## GaSc2N3 [P-3m1]
PET-MAD-S 1.6+D3(BJ) (machine-learned potential) results
unit cell volume (6 atoms): 63.06 Å³

## rhombohedral KLa₂NbO₆ [R3]
WC results
unit cell volume (hexagonal axes, 30 atoms): 478.0 Å³
volume per atom: 15.93 Å³

## cubic Lu₂IrAl [Fm3̄m]
PBE results
unit cell volume (Z = 4): 324.6 Å³

## orthorhombic YAgCuIn [Imm2]
r2SCAN+D3(BJ)-ATM+SOC results
unit cell volume: 154.3 Å³
number of atoms in the cell: 8